First-principles data

| Formula | Symmetry | Theory | Result |
|---|---|---|---|
| Zn2MgCa2 | C2/c, monoclinic | r2SCAN meta-GGA | unit cell volume (Z = 4) 503.0 Å³ |
| Pt2Ge3 | P21/m, monoclinic | r2SCAN meta-GGA | unit cell volume 182.1 Å³; number of atoms in the cell 10 |
| LuNa3O3 | Pm-3m, cubic | PET-OMAD-S (machine-learned potential) | unit cell volume 97.12 Å³; number of atoms in the cell 7 |
| Hf8N5 | P-4m2, tetragonal | r2SCAN meta-GGA | unit cell volume 183.8 Å³; number of atoms in the cell 13; volume per atom 14.14 Å³ |